Formula, Symmetry, Theory, Result, expt.
tetragonal Al5 Ti1 V4, P4/mmm, DFT (r2SCAN), E_coh per atom 4.45 eV per atom; density of states at the Fermi level 0.49 per eV per atom; bare linear specific-heat coefficient γ_b 11.6 mJ/(mol K²); density 4.35 g/cc, -
rhombohedral Ba3 Rh7 Zn2, R3̄m, DFT (r2SCAN), E_coh per atom 4.19 eV per atom; density of states at the Fermi level 0.81 per eV per atom; bare linear specific-heat coefficient γ_b 22.8 mJ/(mol K²); density 9.18 g/cc, -
Ca3In11, Immm, DFT (r2SCAN), E_coh per atom 2.68 eV per atom; density of states at the Fermi level 0.35 per eV per atom; bare linear specific-heat coefficient γ_b 11.6 mJ/(mol K²); density 6.06 g/cc, -
orthorhombic N2 Ni3 Sr2, Cmce, DFT (r2SCAN), E_coh per atom 4.41 eV per atom; density of states at the Fermi level 0.37 per eV per atom; bare linear specific-heat coefficient γ_b 6.16 mJ/(mol K²); density 5.19 g/cc, -
orthorhombic Am1 Ce1 Po6, Amm2, r²SCAN+rVV10, E_coh per atom 3.56 eV per atom; density of states at the Fermi level 0.62 per eV per atom; bare linear specific-heat coefficient γ_b 11.68 mJ/(mol K²); density 9.90 g/cc; SOC-corrected formation energy -0.777 eV per atom, -
hexagonal Al1 V3 Zn3, P6₃/m, DFT (r2SCAN), E_coh per atom 3.26 eV per atom; density of states at the Fermi level 0.59 per eV per atom; bare linear specific-heat coefficient γ_b 9.73 mJ/(mol K²); density 6.35 g/cc, -
tetragonal Ce1 Ge1 O1 Zn1, P4/nmm, DFT (r2SCAN), E_coh per atom 4.81 eV per atom; density of states at the Fermi level 0.32 per eV per atom; bare linear specific-heat coefficient γ_b 3.00 mJ/(mol K²); density 7.00 g/cc, -
Hg2SnS, P21/m, r²SCAN+rVV10, E_coh per atom 2.22 eV per atom; density of states at the Fermi level 0.13 per eV per atom; bare linear specific-heat coefficient γ_b 1.16 mJ/(mol K²); density 8.99 g/cc; SOC-corrected formation energy -0.203 eV per atom, -
hexagonal ordered Cr₂In₀.₅Ga₀.₅C, P6̄m2, DFT (r2SCAN), E_coh per atom 4.35 eV per atom; density of states at the Fermi level 0.43 per eV per atom; bare linear specific-heat coefficient γ_b 4.04 mJ/(mol K²); density 6.82 g/cc, -
trigonal H2 Np2 P1 Se1, P3̄m1, DFT (r2SCAN), E_coh per atom 4.44 eV per atom; density of states at the Fermi level 0.41 per eV per atom; bare linear specific-heat coefficient γ_b 5.76 mJ/(mol K²); density 9.69 g/cc; SOC-corrected formation energy -1.199 eV per atom, -
CaV2Al4, I4/mmm, DFT (r2SCAN), E_coh per atom 4.01 eV per atom; density of states at the Fermi level 0.24 per eV per atom; bare linear specific-heat coefficient γ_b 3.92 mJ/(mol K²); density 3.38 g/cc, -
monoclinic Ti1 V8, C2/m, DFT (r2SCAN), E_coh per atom 4.68 eV per atom; density of states at the Fermi level 1.15 per eV per atom; bare linear specific-heat coefficient γ_b 24.30 mJ/(mol K²); density 5.95 g/cc, -
pilsenite (Bi₄Te₃), -, r²SCAN+rVV10, E_coh per atom 2.73 eV per atom; density of states at the Fermi level 0.02 per eV per atom; bare linear specific-heat coefficient γ_b 0.35 mJ/(mol K²); density 8.35 g/cc; SOC-corrected formation energy -0.157 eV per atom, density 8.45 g/cm³ (pilsenite)
orthorhombic Ce3 Ga1 Mg2 Pt3, Amm2, DFT (r2SCAN), E_coh per atom 4.88 eV per atom; density of states at the Fermi level 1.27 per eV per atom; bare linear specific-heat coefficient γ_b 26.91 mJ/(mol K²); density 9.42 g/cc; SOC-corrected formation energy -0.959 eV per atom, -
V4GaAl, P4/mmm, DFT (r2SCAN), E_coh per atom 4.42 eV per atom; density of states at the Fermi level 1.05 per eV per atom; bare linear specific-heat coefficient γ_b 14.82 mJ/(mol K²); density 5.92 g/cc, -
AgICl, C2/m, r²SCAN+rVV10, E_coh per atom 2.37 eV per atom; density of states at the Fermi level 0.16 per eV per atom; bare linear specific-heat coefficient γ_b 1.11 mJ/(mol K²); density 5.27 g/cc; SOC-corrected formation energy -0.396 eV per atom, -